Calculated properties

With r2SCAN with HSE06 band edges, we obtain for H vacancy in NaPO3NH3 (space group P63) a zero phonon line (electron capture at charge 0) of 4.75 eV, a relaxation energy (electron capture at charge 0) of 1.45 eV, a mean phonon energy (electron capture at charge 0) of 134 meV, a classical barrier to nonradiative capture (electron capture at charge 0) of 1.87 eV, an emission peak if radiative (electron capture at charge 0) of 3.30 eV and an emission width at 300 K (electron capture at charge 0) of 1.04 eV.

With LDA, we obtain for orthorhombic Ca2 Ge1 S4 (space group No. 70) (remark: doubtful: it includes the strain energy of another functional's geometry) an energy of formation of -1.46 eV/atom.

With r2SCAN+rVV10 shifted to the HSE06 gap, we obtain for monoclinic Bi1 La2 S6 Tl3 (space group No. 12) a refractive index at long wavelengths of 2.82, an electronic permittivity of 7.93, a refractive index at 589 nm of 3.15, a birefringence at long wavelengths of 0.013, a birefringence at 589 nm of 0.049 and an onset of direct absorption at 1 per μm of 2.60 eV.

Calculations on the (11-20) face of rhombohedral Sr1 Zn3 (space group No. 166) (6.5-Å-thick slab) with PBEsol yield a work function of 3.60 eV.